PET-OMat-S (machine-learned potential) run on CoFe (Pm-3m) finished: unit cell volume (2 atoms) = 22.96 Å³